formula  symmetry  method  remark  result
tetragonal Ir3CoLa4Ge4  I-42m  HSE  another spin order may be lower  net moment per formula unit 1.28 μB
Fe3Co  Cmmm  DFT-LDA  -  magnetic moment 7.88 μB/formula unit
MnReO4  C2/m  r²SCAN+U  -  net moment per formula unit 0.00 μB
rhombohedral ScY3Si3  R3c  r²SCAN  -  net magnetic moment per f.u. 0.00 Bohr magnetons